Computed values

C16H15N3 (P-1) | r²SCAN+rVV10 | band gap pressure coefficient -144 meV/GPa | calculated dE_g/d ln V 1.59 eV | calculated logarithmic volume derivative of the minimum direct bandgap 1.60 eV | hydrostatic bulk modulus 11.0 GPa
YAgSn2Se4 (P2/m) | r²SCAN+rVV10 | band gap pressure coefficient -23.7 meV/GPa | calculated dE_g/d ln V 1.46 eV | hydrostatic bulk modulus 61.7 GPa
thenardite (Na2SO4) (Fddd) | DFT (r2SCAN) | band gap pressure coefficient 104 meV/GPa | calculated dE_g/d ln V -4.89 eV | calculated logarithmic volume derivative of the minimum direct bandgap -5.13 eV | hydrostatic bulk modulus 47.3 GPa; vs measured: bulk modulus 43.4 GPa (thenardite, single crystal, 298 K, adiabatic)
Sr₂CoWO₆ (strontium cobalt tungstate) (C2/m) | r²SCAN+U | band gap pressure coefficient -25.5 meV/GPa | calculated dE_g/d ln V 3.80 eV | calculated logarithmic volume derivative of the minimum direct bandgap 3.16 eV | normalized volume derivative of the magnetic moment, (V/M)(dM/dV) 0.00 | hydrostatic bulk modulus 149 GPa
BaYCuSeS₂ (Cmcm) | DFT (r2SCAN) | band gap pressure coefficient -2.1 meV/GPa | calculated dE_g/d ln V 0.10 eV | calculated logarithmic volume derivative of the minimum direct bandgap -0.53 eV | hydrostatic bulk modulus 50.6 GPa
ZnSnTeO₆ (P-31c) | DFT (r2SCAN) | band gap pressure coefficient 37.1 meV/GPa | calculated dE_g/d ln V -4.84 eV | calculated logarithmic volume derivative of the minimum direct bandgap -5.13 eV | hydrostatic bulk modulus 130 GPa
Bi₂InNbO₇ (Imma) | DFT (r2SCAN) | band gap pressure coefficient -12.0 meV/GPa | calculated dE_g/d ln V 1.89 eV | calculated logarithmic volume derivative of the minimum direct bandgap 1.89 eV | hydrostatic bulk modulus 158 GPa
C9H7ClF3NO4S (P-1) | r²SCAN+rVV10 | band gap pressure coefficient -172 meV/GPa | calculated dE_g/d ln V 2.03 eV | calculated logarithmic volume derivative of the minimum direct bandgap 2.03 eV | hydrostatic bulk modulus 11.8 GPa